Calculations on trigonal WInBiO6 (P-31c) with DFT-r2SCAN yield a Bader volume averaged over Bi sites of 18.1 Å³, a Bader volume averaged over In sites of 11.6 Å³, a Bader volume averaged over W sites of 8.6 Å³ and a Bader volume averaged over O sites of 14.1 Å³.
With DFT-r2SCAN, we obtain for Eu5Pb3 (I4/mcm) a Bader volume averaged over Eu sites of 25.1 Å³ and a Bader volume averaged over Pb sites of 48.0 Å³.
Calculations on monoclinic Cr3Na5F14 (P21/c) with r2SCAN+U yield a Bader volume averaged over Na sites of 8.6 Å³, a Bader volume averaged over Cr sites of 7.4 Å³ and a Bader volume averaged over F sites of 14.7 Å³.
Calculations on tetragonal TiZrLa (P4/nmm) with DFT-r2SCAN yield a Bader volume averaged over La sites of 31.0 Å³, a Bader volume averaged over Zr sites of 26.8 Å³ and a Bader volume averaged over Ti sites of 17.4 Å³.